First-principles data

1. rhombohedral HfSc₂SrO₆ in R3, #146: MACE-MPA-0 (machine-learned potential) (remark: without LO-TO splitting) highest optical phonon frequency at Γ 630 cm-1
2. trigonal PbBaSO₆ in P312, #149: vdW-DF2 (remark: without LO-TO splitting) highest optical phonon frequency at Γ 623 cm-1